Calculated properties

[r²SCAN+rVV10] In2Se3-tet on Sb2Te3: adhesion energy = 13.8 meV/Å^2, interlayer distance = 3.52 Å, interfacial dipole = 0.132 eV
[r²SCAN+rVV10] 1L-MoSSe/1L-Mo0.5W0.5S2: adhesion energy = 17.75 meV/Å^2, interlayer distance = 3.488 Å, interfacial dipole = -0.041 eV